First-principles data

Compound & Symmetry & System & Method & Remark & Result & observed \\
\hline
tetragonal ZrSnTe & P4/nmm & - & r²SCAN with spin–orbit coupling & The undoped crystal's own electrons and holes change the coefficient by 10 μV/K or more up to 10²⁰ per cm³ at 300 K, up to 10²¹ at 600 K and up to 10²¹ at 900 K, and the second set's often at heavier doping and lower temperature too. Those values hang on the overlap, and on giving electrons and holes the same relaxation time. r2SCAN can close a real gap. HSE06 gives these bands no gap & undoped Seebeck coefficient at 600 K 17 μV K⁻¹; undoped Seebeck coefficient at 900 K 24 μV K⁻¹ & - \\
A15 Mo3Pt & Pm-3n & (210) surface & r2SCAN meta-GGA & - & surface energy σ 2.88 J m⁻² & - \\
Na3PaPu2N6 & C2/m & - & r2SCAN meta-GGA & - & magnetization M 0.00 Bohr magnetons per atom & - \\
rhombohedral Pu2SeCl2 & R-3m & - & r²SCAN+rVV10 & - & calculated energy band gap of an isolated layer 0.00 eV & - \\
InAu2Sb & P4/mmm & - & rMGGAC & - & density of states within about 0.2 eV of the Fermi energy 0.384 states/eV per atom; avg. Fermi velocity vF 10.61 10⁵ m/s & - \\
tetragonal K2ReOBr5 & I4mm & - & r²SCAN+rVV10 shifted to the HSE06 gap & - & calculated absorption onset energy minus bandgap 0.42 eV; optical absorption edge at 10 μm⁻¹ (direct transitions only) 3.32 eV; optical absorption coefficient for vertical transitions at a wavelength of 589 nm 0.00 per μm; maximum theoretical PV efficiency for a 0.5-micrometer-thick absorber (direct absorption only) 6.7 % & - \\
monoclinic FeIr3 & C2/m & - & r2SCAN meta-GGA & - & DOS(EF) 0.65 per eV per atom & - \\
rhombohedral AmSb5O12 & R-3m & - & r2SCAN meta-GGA & - & volume 13.9 Å3/atom & - \\
monoclinic PtSeS & P21/m & - & r²SCAN with spin–orbit coupling & - & bandgap (r2SCAN, SOC included) 0.41 eV & - \\
tetragonal MgMnGa2 & P4/mmm & - & r2SCAN meta-GGA & - & per-atom electron population of the occupied Mn(3d) states 5.7; Mn 3d-band center vs. EF (occupied states) -3.09 eV; per-atom electron population of the occupied Ga(4s) states 1.3; Ga 4s-band center vs. EF (occupied states) -6.61 eV; per-atom electron population of the occupied Ga(4p) states 2.7; Ga 4p-band center vs. EF (occupied states) -3.60 eV & - \\
tetragonal BeCd3Te4 & I-42m & - & DFT (PBEsol) & - & volume 30.7 Å3/atom & - \\
RbVOBr4 & C2 & - & SOGGA & - & calculated VBM–CBM gap 0.73 eV & - \\
tetragonal Sr2TeF2 & I4/mmm & Te on the F site (Te_F) & HSE06 hybrid DFT & - & (0/+1) thermodynamic transition level above the valence band edge 0.57 eV; (0/+1) thermodynamic transition level below the conduction band edge 2.55 eV; (−1/0) thermodynamic transition level above the valence band edge 0.70 eV; (−1/0) thermodynamic transition level below the conduction band edge 2.42 eV & - \\
HgCd3S2Te2 & P3m1 & - & SG4 & - & B0 48 GPa & - \\
alpha-quartz silica & P3221 & Mg–S complex (Mg_Si–S_O) & HSE06 hybrid DFT & Mg_Si–S_O(+3) has rearranged away from the named sites; Mg_Si–S_O(+3) may not be converged; the host may rearrange around Mg_Si–S_O(+3); shallow levels aren't counted & highest stable q 3 e & - \\
scheelite-type barium molybdate & - & negative charge carriers (e⁻) & HSE06 with spin–orbit coupling & - & maximum S²σ/τ at 300 K 15 ×10¹⁰ W/(m K² s); maximum S²σ/τ at 600 K 25 ×10¹⁰ W/(m K² s); maximum S²σ/τ at 900 K 26 ×10¹⁰ W/(m K² s) & - \\
tetragonal SrAg2Al2 & I4/mmm & - & r2SCAN meta-GGA & - & NN Ag–Al separation 2.64 angstrom; distance between nearest aluminum atoms 2.64 angstrom; NN Sr–Ag separation 3.47 angstrom & - \\
D022 TaAl3 & I4/mmm & - & r2SCAN meta-GGA & - & formation energy -0.37 eV per atom & formation enthalpy -26.1 kcal/mol, or -0.283 eV/atom (298 K) \\
triclinic C13H10BrN3O2 & P-1 & - & r²SCAN+rVV10 & - & EFG Vzz (Br) 73.5 ×10²¹ V/m²; electric field gradient asymmetry η at the bromine nucleus 0.11; size of the Br NMR quadrupolar coupling CQ 549 MHz; frequency of the uppermost Br NQR line 275 MHz & - \\
monoclinic MnFe4Pt3Ni2 & C2/m & Cu atom occupying a Ni lattice site (Cu_Ni), 1 in 6 & r²SCAN+rVV10 & doubtful: it includes the strain energy of another functional's geometry & substitutional energy 0.35 eV & - \\
Sr2ScRuO6 & C2/m & - & r²SCAN and HSE06 & - & ε(0) 27.4 & - \\
SiCN2 & Pmn21 & +2% biaxial strain in the (001) plane & r2SCAN meta-GGA & - & lattice parameter a 2.686 angstrom; cell length b 4.516 angstrom; c 6.032 angstrom; calculated density 3.091 g/cm^3; average nearest-neighbour interatomic distance 1.547 angstrom; d_min(C–first shell) 1.460 angstrom & - \\
triclinic BiZrO4 & P-1 & - & r²SCANh & - & high-frequency dielectric constant ε∞ 5.25; wavenumber of the lowest optical phonon at the Γ point 56 cm⁻¹; maximum phonon frequency ω_max at Γ (with NAC) 749 cm⁻¹ & - \\
trigonal W3Se2S4 & P-3m1 & temperature: 300 & Boltzmann equation in r²SCAN+D4 & - & orientation-averaged phonon thermal conductivity at 300 K from r²SCAN Boltzmann transport calculations 91.19 W/(m·K); mean fractional phonon linewidth ⟨Γ/ω⟩ at T = 300 K from vdW-corrected r²SCAN 0.2 %; r2SCAN BTE coherent share of κ_lat at 300 K 0.00 % & - \\
monoclinic SrMg3PbN4 & Cm & -1.5% uniaxial strain along [001] & r2SCAN meta-GGA & - & calculated smallest direct gap 0.760 eV & - \\
orthorhombic C7H6Cl3NO3 & P212121 & - & r²SCAN+rVV10 & - & per-atom electron population of the occupied C(2p) states 2.4; mean energy of the filled carbon 2p states measured from the valence band edge -5.27 eV; per-atom electron population of the occupied H(1s) states 0.7; mean energy of the filled hydrogen 1s states measured from the valence band edge -4.87 eV; per-atom electron population of the occupied O(2p) states 4.5; mean energy of the filled oxygen 2p states measured from the valence band edge -3.52 eV & - \\
B2PAs & I-42d & - & PET-MAD-S 1.6 (machine-learned potential) & - & elastic stiffness c44 163.9 GPa; νH 0.146; hardness (Vickers, empirical estimate) 20.78 GPa; longitudinal sound speed in the polycrystalline material 8.897 km/s; aggregate shear-wave velocity VS 5.726 km/s; elastic Debye temperature θD 804.1 K & - \\
Nb7Rh & R-3m & - & r2SCAN meta-GGA & - & ε′(633 nm) -12; optical dielectric constant (imaginary part, 633 nm) 30 & - \\
rhombohedral K2AgIn3F12 & R-3m & - & r2SCAN meta-GGA & - & formation energy -2.66 eV per atom & - \\
V2CP MAX phase & P63/mmc & - & r2SCAN meta-GGA & - & mean ε2 over 800–2500 nm (interband only, no Drude term) 36 & - \\
monoclinic YFeO3 (yttrium orthoferrite) & C2/m & - & r²SCAN+U & - & calculated minimum direct band gap 2.21 eV & YFeO3 (Pnma): band gap 2.58 eV \\
Al4SnSiSe2 & I-4 & - & DFT-LDA & - & calculated VBM–CBM gap 0.79 eV & - \\